Computed values

Task: estimate the r2SCAN result for the (20-1) facet of La₂MgGeO₆ (space group Cc).
Answer: E_surf 1.33 J m⁻²